Simulation summary

With LDA+U, we obtain for MnC₁₈N₅H₁₆O₄ in P-1, triclinic (remark: other calculations of this phase find no net moment) a total spin moment per formula unit of 4.00 μB. Calculations on Hg₃O₄S₃ in R3m, rhombohedral with rev-vdW-DF2 yield a total spin moment per formula unit of 0.00 μB. Calculations on BaCu₄O₈Sr in Cmmm, orthorhombic with HSE06 hybrid DFT yield a total spin moment per formula unit of 0.00 μB. With r2SCAN meta-GGA, we obtain for CCr₂N₃Ti₂ in R-3m, rhombohedral (remark: other calculations of this phase find no net moment) a total spin moment per formula unit of 4.47 μB. Calculations on Nb2Mo7RuB10 in P1 with r2SCAN meta-GGA yield a total spin moment per formula unit of 0.00 μB. With PBE+U, we obtain for CrFe₄NiO₈ in Imm2, orthorhombic (remark: another spin order may be lower) a total spin moment per formula unit of 14.0 μB. With r²SCAN+U, we obtain for AsCaFeO₅ in P-1, triclinic a total spin moment per formula unit of 0.00 μB. Calculations on LiSe₂Y in P6₃mc, hexagonal with r²SCAN+rVV10 yield a total spin moment per formula unit of 0.00 μB. Calculations on B₆Nb₄Ta in Cmmm, orthorhombic with r2SCAN meta-GGA yield a total spin moment per formula unit of 0.00 μB. With r²SCAN+rVV10, we obtain for Cd3Al2F12 in Ia-3d a total spin moment per formula unit of 0.00 μB. Calculations on Fe4SbB3O10 in Cm with PBE+U yield a total spin moment per formula unit of 0.00 μB. Calculations on Zr2Nb2Mn3 in P6/mmm with r2SCAN meta-GGA yield a total spin moment per formula unit of 2.54 μB.